Calculated properties

Within optB88-vdW, Cs4CrTe4 in I-42m (remark: another spin order may be lower) is found to have a M_tot of 2.00 μB per formula unit. Within r2SCAN, Mn3B in I-4 is found to have a magnetic moment of 0.00 μB per formula unit. Within r2SCAN, EuTaCN in R3m is found to have a net moment of 0.00 μB/formula unit. tetragonal RuCo2GeSi2 in P4mm, tetragonal was studied in HSE06 (remark: another spin order may be lower), where its net magnetic moment equals 1.96 μB per formula unit. Within r2SCAN, rhombohedral Ti8Ga2C4Bi3 in R3, rhombohedral is found to have a total magnetic moment per formula unit of 0.00 μB. Within r2SCAN, SrNi9P5 in P63/mmc is found to have a total spin moment of 0.00 μB per formula unit. orthorhombic CsRbK2Pd2P4 in Amm2, orthorhombic was studied in r²SCAN+rVV10, where its total magnetic moment equals 0.00 μB/formula unit. Within r2SCAN, monoclinic Na3Np4O12 in C2/c, monoclinic is found to have a total magnetic moment of 0.00 μB/formula unit. tetragonal SrMnZnAs in P4/nmm, tetragonal was studied in HISS (remark: another spin order may be lower), where its magnetic moment equals 4.72 μB/formula unit. Within r2SCAN, trigonal Li3Sc3Pt2Sn3 in P3m1, trigonal is found to have a total spin moment per formula unit of 0.00 μB. Within r²SCAN+rVV10, monoclinic TlCa2AsTe4 in Cm, monoclinic is found to have a net moment per formula unit of 0.00 μB. Within HSEsol, orthorhombic SrCN2 in Pnnm, orthorhombic is found to have a M_tot of 0.00 μB per formula unit. Within r²SCAN+rVV10, triclinic Sc11Nb3O24 in P1, triclinic is found to have a total spin moment per formula unit of 0.00 μB. Within r²SCAN+rVV10, monoclinic KNbO2 in P2_1/m, monoclinic is found to have a total magnetic moment of 0.00 μB per formula unit. Within HSE06, BaSrScRuO6 in F-43m (remark: not the ground state) is found to have a total spin moment of 3.0 μB per formula unit. Within r2SCAN, MnGeO4 in P42/m is found to have a total magnetic moment of 0.00 μB per formula unit.